r²SCAN+rVV10 gives Ti2SSeTe2 (P3m1) (-2.4% biaxial strain in the (0001) plane) a strain normal to the (0001) plane of 1.284 %.
r2SCAN predicts that Nb2Mo (I4/mmm, tetragonal) has an interband ε2 (3 eV) of 20 and an interband ε2 (5 eV) of 20.
r2SCAN gives CuMg2V2O8 (P21/c) a mean phonon frequency (Cu) of 201 cm-1, a mean phonon frequency (Mg) of 310 cm-1, a mean phonon frequency (V) of 412 cm-1 and a mean phonon frequency (O) of 453 cm-1.
r²SCAN+rVV10 predicts that Fm-3m Au(111) on Pmc21 ScAlN2(100) [wurtzite (11-20)] has a shortest distance across of 2.39 Å and an interface dipole of 2.58 eV.